First-principles data

## double perovskite Y2CoMnO6
r²SCAN+U results
valence band effective density of states Nv at 300 K: 2.1e+20 cm^-3
splitting between the top valence band and the next same-spin band: 0.00 eV
energy separation between the spin-up and spin-down valence-band maxima: 0.02 eV

## BaCaMgSbP [Cmc21], at 300 K
r²SCAN+rVV10 results
κph: 2.7 W/mK
κ_lat without phonon-isotope scattering: 2.7 W/mK
κL at 100 nm grain size: 1.8 W/mK
thermal diffusivity due to phonons: 2.1 mm²/s
CV: 1.30 MJ/(m³ K)
heat-capacity-weighted anharmonic phonon linewidth as a percentage of frequency: 1.4

## Zn5S3Se2 [C2, #5]
r2SCAN results
lattice parameter a: 12.29 angstrom
unit-cell parameter b: 5.498 angstrom
length of lattice vector c: 8.692 angstrom
density: 4.644 g/cm3
mean nearest-neighbour distance: 2.358 angstrom
β (conventional cell): 135.0 °

## CoHfF6 [C2/m, #12]
r²SCAN+U+rVV10 results
valence-band density-of-states effective mass: 27 mₑ
valence band effective density of states Nv at 300 K: 3.5e+21 cm^-3
splitting between the top valence band and the next same-spin band: 0.06 eV

## Mg2NbPt3 [P4/mmm, #123]
r2SCAN results
DOS(EF): 0.40 per eV per atom

## BaCuIO6 [P312, #149]
r2SCAN results
volume per atom: 14.8 Å³/atom

## NdLuF6 [P321, #150]
r2SCAN results
remark: 4f moments left out
net magnetization: 0.00 μB/atom

## C5H6S4 [C2/c]
r²SCAN+rVV10 results
mh* (∥ b): 9.1 mₑ
effective hole mass along a direction tilted 18° from the c axis: 11 mₑ
hole effective mass at 18° from the normal to the bc plane: 16 mₑ

## magnesium fluoride [I41/amd, #141], fluorine diffusion via vacancies, ion charge: -1, path: the easiest
HSE06 on a learned potential's paths results
migration energy barrier: 0.15 eV

## alpha-potassium lutetium tungstate, neutral lutetium interstitial, supercell size: 48 atoms
optB88-vdW results
calculated largest Eg near the Fermi energy: 2.728 eV
calculated E_LUMO − E_HOMO: 0.000 eV

## amorphous Zr2Al2O7, Cl on O's site, mean over sites
HSE06 results
remark: this method failed its lab check; a learned potential made the glass; only 1 of 6 sites gave a value
defect U_eff, charge state 0: 0.24 eV

## CaScB12 [P4/mmm, #123]
r2SCAN results
electron occupation of the 3d subshell per scandium atom: 1.5
occupied Sc 3d band center relative to the Fermi level: -2.82 eV
electron occupation of the 2p subshell per boron atom: 2.5
occupied B 2p band center relative to the Fermi level: -5.51 eV

## CaHfSb [P4/nmm, #129]
r²SCAN+rVV10 results
stiffness coefficient c11: 120 GPa
stiffness coefficient c12: 68.6 GPa
stiffness coefficient c13: 31.9 GPa
stiffness coefficient c33: 122 GPa
stiffness coefficient c44: 38.4 GPa
stiffness coefficient c66: 63.7 GPa

## TaNb2Mo13 [P4/mmm, #123]
r2SCAN results
remark: doubtful
density of states within about 0.4 eV of the Fermi energy: 0.449 states/eV per atom

## MoGa6 [Fm-3m, #225]
PBEsol results
remark: doubtful
density: 7.295 g/cm3
mean nearest-neighbour distance: 2.746 angstrom
lattice parameter a: 7.765 angstrom
average Ga-site bond length (10 nearest neighbors): 2.746 angstrom

## ilmenite cadmium metastannate [R-3, #148], -1% uniaxial deformation along [11-20]
r2SCAN results
total energy per atom referenced to zero strain: 0.714 meV per atom
tension-positive uniaxial stress: -1.744 GPa